MgHfN2 (space group R-3m, No. 166) / r²SCAN / incompressibility: 203 GPa
Y6Pd13Ga4 (space group Im-3m, No. 229) / r²SCAN / incompressibility: 125 GPa
CrGeN2 (space group P63/mmc) / GGA-PBEsol / incompressibility: 209 GPa
CsGaGeSeS3 (space group P1, No. 1) / GGA-PBEsol / incompressibility: 25 GPa
Sc5Ru4In (space group P4/mmm, No. 123) / r²SCAN / incompressibility: 123 GPa
ordered In0.5Al0.25Ga0.25Se (space group Cm, No. 8) / GGA-PBEsol / incompressibility: 24 GPa
ScAu2AgGa2 (space group P-3m1, No. 164) / MACE-MPA-0 (machine-learned potential) / incompressibility: 87 GPa
W2Ir3B5 (space group Imm2, No. 44) / r²SCAN / incompressibility: 324 GPa